Calculations on ordered W₀.₇₅Mo₀.₂₅Te₁.₅Se₀.₅ (P3m1) with r2SCAN+rVV10 yield a mean electron mass of 0.46 m_e.
With DFT-r2SCAN, we obtain for Ag2FeGeSe4 (Pmn21) a mean electron mass of 0.49 m_e.
Calculations on C₁₂H₁₆Br₂N₄NiO₄ (P2₁/c) with r2SCAN+rVV10 yield a mean electron mass of 4.10 m_e.
With SOGGA, we obtain for ordered Ga₂S₂Te₀.₅Se₀.₅ (Imm2) a mean electron mass of 0.44 m_e.
With TASK, we obtain for LaKSeTe (R3m) a mean electron mass of 0.81 m_e.
With DFT-r2SCAN, we obtain for strontium diarsenate (C2/m) a mean electron mass of 0.51 m_e.
With r2SCAN+rVV10, we obtain for Ag₃As₁₁ (Cm) a mean electron mass of 0.22 m_e.
Calculations on LuLiTe₂ (R3̄m) with vdW-DF-cx yield a mean electron mass of 0.37 m_e.
With r2SCAN+U, we obtain for CrCsP₂O₇ (P2₁/c) a mean electron mass of 3.60 m_e.
With DFT-r2SCAN, we obtain for rubidium hyperoxide (Immm) a mean electron mass of 1.80 m_e.
With r2SCAN+rVV10, we obtain for CuSO3 (C2/m) a mean electron mass of 6.20 m_e.
With DFT (LDA), we obtain for zirconium orthogermanate (Cmmm) a mean electron mass of 0.39 m_e.
With r2SCAN+rVV10, we obtain for SnLiNaBr₄ (Imma) a mean electron mass of 0.57 m_e.
With r2SCAN+rVV10, we obtain for RhCs₂Br₅ (I4mm) a mean electron mass of 1.10 m_e.
Calculations on Sr3SSe2 (Immm) with DFT-PBEsol (remark: doubtful) yield a mean electron mass of 0.38 m_e.
Calculations on CoTlRbO₃ (P1̄) with r2SCAN+U yield a mean electron mass of 0.51 m_e.